DFT results

Calculations on a neutral vacant scandium site (VSc) (13-fold site) in AgRh₂Sc₃ [No. 123] (24-atom cell) with BLYP yield a N(E) within ~0.4 eV of E_F of 0.635 states/eV per atom.
With r²SCAN+rVV10, we obtain for IMo₂Se₃Tc [No. 2] a density of 7.00 g/cm^3, an energy relative to competing phases of -40 meV per atom and an atomization energy per atom of 4.66 eV/atom.
With r²SCAN, we obtain for CoSbS [Pbca] (at 600 K) a median mean free path Λ of thermal energy carriers of 50 nm, a median group velocity v_g of the heat carriers of 3.1 km/s and a median phonon lifetime (heat-carrying modes) of 15 ps.
With HSE, we obtain for AsTeTh [No. 129] a calculated band gap E_g of 0.0 eV.
With r²SCAN+U, we obtain for Ce₂K₃O₆Y [No. 12] an effective mass of electrons of 0.82 m_0.
With HSE, we obtain for PtRhTiV [No. 47] a calculated band gap E_g of 0.0 eV.
Calculations on Al₄Au₄Er₃ [No. 71] with r²SCAN yield a formation energy E_f of the most favorable swap defect between two different elements of 1.08 eV.
Calculations on Hf2Ta4C3P3 [C2/c] with r²SCAN yield an elastic modulus c46 of 0.2 GPa.
Calculations on CuHMgPd₂ [No. 123] with r²SCAN yield a volume per atom of 12 Å³ per atom.
With r²SCAN, we obtain for a (120)-oriented surface of Ca₅In₂Sb₆ [No. 55] an E_surf of 0.7 J/m².
With r²SCAN, we obtain for FeZrCoP amorphous alloy (atomic ratio Fe:Zr:Co:P = 72:13:6:9) (remark: a learned potential made the glass) a density of 7.297 g/cm^3 and a formation energy per atom (E_form) of -0.093 eV/atom.
Calculations on Al₃NbZn₃ [No. 166] with r²SCAN yield a mean atoms-in-molecules (AIM) charge on Nb of 0.18 e, a mean atoms-in-molecules (AIM) charge on Zn of -0.31 e and a mean atoms-in-molecules (AIM) charge on Al of 0.25 e.
With r²SCAN with HSE06 band edges, we obtain for silicon replacing arsenic (SiAs) in As₂Ga₂Sr [No. 10] (site 2m at 0.45 0 0.25, in the growth that favours it most) a formation energy at the VBM for charge state 0 of 0.74 eV and a formation energy at the VBM for charge state -1 of 0.75 eV.
Calculations on Mg₅Sc₆Tl [No. 65] with r²SCAN yield a closest Sc–Mg contact distance of 3.05 Å and a closest Sc–Tl contact distance of 3.10 Å.
Calculations on WPtAu [P4/nmm] with r²SCAN yield a mean atoms-in-molecules (AIM) charge on W of 0.56 e, a mean atoms-in-molecules (AIM) charge on Pt of -0.52 e and a mean atoms-in-molecules (AIM) charge on Au of -0.04 e.
With GGA-PBEsol, we obtain for Ba₂BiO₆Sc [No. 225] a bulk modulus B of 136 GPa.
With r²SCAN+U, we obtain for CrO₇P₂Zn [No. 2] (at 600 K) a median mean free path Λ of thermal energy carriers of 4.0 nm, a median group velocity v_g of the heat carriers of 3.1 km/s and a median phonon lifetime (heat-carrying modes) of 1.3 ps.
With r²SCAN with spin–orbit coupling, we obtain for electrons in Ba2InSbSe5 [Cmc21] a highest power factor normalised by the relaxation time at room temperature with a Seebeck coefficient of magnitude no less than 100 microvolts per K of 6.0 ×10¹⁰ W/(m K² s).
Calculations on Ni₂S [No. 15] with r²SCAN yield a ⟨ε_2^inter⟩ (800–2500 nm) of 33.
With WC, we obtain for AuLaPtZn₂ [No. 129] a N(E) within ~0.4 eV of E_F of 0.583 states/eV per atom.
Calculations on LaPd2ZnAl [I-4m2] with r²SCAN yield a calculated band gap E_g of 0.0 eV.
Calculations on a native nitrogen interstitial (Nᵢ) in Mg₃MoN₄ [No. 31] (in equilibrium with the phases into which the crystal would decompose) with r²SCAN with HSE06 band edges (remark: further charges may be stable) yield a formation energy at the VBM for charge state +2 of 1.61 eV, a formation energy at the VBM for charge state +1 of 2.25 eV, a formation energy at the VBM for charge state 0 of 3.70 eV, a formation energy at the VBM for charge state -1 of 6.62 eV and a formation energy at the VBM for charge state -2 of 11.32 eV.
With r²SCAN+U, we obtain for ZnCoCm₂O₆ [No. 148] an effective mass of electrons of 2.00 m_0.
Calculations on Ge4Se3S [P-1] with r²SCAN+rVV10 yield a phononic thermal conductivity κ_ph parallel to the crystallographic a axis at room temperature from the BTE at the r2SCAN level of 4.95 W/mK, a component of the lattice thermal conductivity tensor along b at room temperature (DFT-r2SCAN, BTE) of 4.83 W/mK, a phonon thermal conductivity along the c axis at room temperature from r2SCAN Boltzmann transport calculations of 2.08 W/mK, a phonon MFP at 50% of cumulative κ_L at room temperature from the Boltzmann transport equation with r2SCAN of 36.9 nm, a κ_L (avg., isotopically pure, 300 K, r2SCAN-BTE) of 4.15 W/mK and a Γ_4ph/Γ_total of heat-carrying phonons at room temperature (r2SCAN, BTE) of 9.0 %.